Calculated properties

Rh5CuZn2B2 (rhodium copper zinc boride) (P4/mbm, #127) was studied in DFT-r2SCAN, where its conventional cell volume (Z = 2) equals 243.0 Å³.
Y3Sc2InN6 (yttrium scandium indium nitride) (Cmmm, #65) was studied in DFT-r2SCAN, where its conventional cell volume equals 321.1 Å³ and its number of atoms in the cell equals 24.
Within DFT-r2SCAN, LuScCu4 (F-43m) is found to have a conventional cell volume of 368.2 Å³, a number of atoms in the cell of 24 and a volume per atom of 15.34 Å³.
Sm2MgSi2 (samarium magnesium silicide) (P4/mbm, #127) was studied in DFT-r2SCAN, where its conventional cell volume (10 atoms) equals 229.9 Å³ and its volume per atom equals 22.99 Å³.
Within DFT-r2SCAN, Pb3ZrSn2O9 (lead zirconium tin oxide) (Pmm2, #25) is found to have a conventional cell volume (15 atoms) of 210.4 Å³.
LiZn2Ta2F15 (R-3c) was studied in DFT-r2SCAN, where its conventional cell volume (hexagonal axes, 120 atoms) equals 1637 Å³.
Within DFT-r2SCAN, Ti5ZnB8 (titanium zinc boride) (P-6m2, #187) is found to have a conventional cell volume of 136.4 Å³ and a number of formula units Z of 1.
CuP2O6 (C2/c) was studied in r2SCAN+U+rVV10, where its conventional cell volume (72 atoms) equals 851.8 Å³ and its volume per atom equals 11.83 Å³.